compound  space group  system  functional  remark  result
LaB$_{6}$–3C-SiC(110) interface  -  -  r2SCAN with HSE06 band edges  this method failed its lab check  electron barrier 0.41 eV; hole barrier 1.81 eV
TiSn3O8  Immm  -  DFT-r2SCAN  -  rms displacement at 298 K (Ti, a) 0.056 Å; rms displacement at 298 K (Ti, b) 0.065 Å; rms displacement at 298 K (Ti, c) 0.070 Å; rms displacement at 298 K (Sn, a) 0.049 Å; rms displacement at 298 K (Sn, b) 0.059 Å; rms displacement at 298 K (Sn, c) 0.059 Å
Pb2FeTaO6  P4/mmm  -1.2% biaxial strain in the (110) plane  PBEsol+DMFT  not the ground state  largest lasting moment of a d shell in the paramagnet 4.645 μB; largest instantaneous moment of a d shell 4.677 μB
1T-PtS$_{2}$  -  shear strain of +1.5% between the [1$\bar{1}$00] and [0001] directions  r2SCAN+D3(BJ)  -  energy relative to the unstrained cell 0.345 meV/atom; shear stress 0.388 GPa
Ca3Al2TiO8  P21  -  DFT-r2SCAN  -  energy above hull 0.0 meV/atom; cohesive energy 6.28 eV/atom; density 3.68 g/cm³
ZnRhNb  P6$_{3}$/mmc  -  DFT-r2SCAN  -  states at the Fermi level 0.76 per eV per atom
RbAu3Se2  P-3m1  -  HSE06 with spin–orbit coupling  -  undoped Seebeck coefficient with scattering by density of states (900 K) -267 μV/K
PtCa$_{2}$H$_{4}$  I4/mmm  -  DFT-r2SCAN  -  lowest optical phonon at the zone centre (negative if imaginary) 119.7 cm⁻¹
BiCoZr  F$\bar{4}$3m  CB electrons  r2SCAN with spin–orbit coupling  The undoped crystal's own electrons and holes change the coefficient by 10 μV/K or more up to 10¹⁹ per cm³ at 900 K, and the second set's often at heavier doping and lower temperature too. Those values hang on the gap, and on giving electrons and holes the same relaxation time. HSE06 gives these bands a gap of 1.24 eV  Seebeck coefficient at 900 K (doping 1e+18 per cm³) -361 μV/K; Seebeck coefficient at 900 K (doping 1e+19 per cm³) -589 μV/K; Seebeck coefficient at 900 K (doping 1e+20 per cm³) -404 μV/K; Seebeck coefficient at 900 K (doping 1e+21 per cm³) -210 μV/K
AuPd$_{2}$Sr$_{5}$  I4/mcm  -  DFT-r2SCAN  -  elastic constant (C11) 51.3 GPa; elastic constant (C12) 21.7 GPa; elastic constant (C13) 23.5 GPa; elastic constant (C33) 44.8 GPa; elastic constant (C44) 8.6 GPa; elastic constant (C66) 17.2 GPa
OsFrF$_{6}$  R$\bar{3}$m  -  MS-B86bl  -  calculated band gap 1.71 eV
WSnS$_{2}$Te$_{2}$  P3m1  -  rVV10  -  energy of formation -0.20 eV/atom